Rb (Fm-3m); DFT-r2SCAN; real part of the dielectric function at 633 nm -2.4; dielectric loss factor ε″ at 633 nm wavelength 0.40
K2Ac2PaTe6 (C2/m, no. 12); r2SCAN+rVV10; energy above the convex hull 41 meV per atom; cohesive energy Ec 4.38 eV atom⁻¹; density 5.46 g/cm³; SOC-corrected formation energy -1.522 eV atom⁻¹
SrAu2In5 (Immm, no. 71); DFT-r2SCAN; mean atomic volume 25 Å3/atom
RbLi6(BO3)2F (Pnma, no. 62); DFT-r2SCAN; EFG tensor eigenvalue Vzz for Rb -2.69 ×10²¹ V/m²; quadrupole asymmetry parameter for rubidium 0.52; unsigned quadrupole coupling constant (QCC) of Rb 8.67 MHz; position of the highest-frequency peak in the rubidium NQR spectrum 4.53 MHz; EFG tensor eigenvalue Vzz for B 2.67 ×10²¹ V/m²; quadrupole asymmetry parameter for boron 0.13